Simulation summary

Task: estimate the r²SCAN result for Ga<sub>4</sub>CO<sub>4</sub> (space group Cmc2<sub>1</sub>).
Answer: unit cell volume 488.9 Å³ and number of atoms in the cell 36

Task: estimate the rigid-ion Morse (force field) result for SnSi3O8 (space group R3m).
Answer: unit cell volume (hexagonal axes) 706.8 Å³ and number of formula units Z 3

Q: What does r²SCAN+D3(BJ) give for InYSe<sub>3</sub> (space group P3m1)?
A: The unit-cell volume (5 atoms) is 143.8 Å³ and the volume per atom is 28.76 Å³.

Task: estimate the PET-OMat-S (machine-learned potential) result for Pt3NiGe2Si2 (space group Pm).
Answer: unit cell volume (Z = 1) 122.4 Å³ and volume per atom 15.30 Å³